Calculated properties

At the HSE06+D3 level, Ru2VSi (space group Fm-3m) shows a cell volume per atom of 12.3 A^3/atom. At the GFN1-xTB (tight binding) level, Al4PAs3 (space group Amm2) shows a cell volume per atom of 21.5 A^3/atom. According to r²SCAN+rVV10, FrAgPaSe3 (space group Cmcm, No. 63) has a cell volume per atom of 31.2 A^3/atom. According to DFT (r2SCAN), zinc-blende BeSe (space group F-43m) has a cell volume per atom of 17.2 A^3/atom.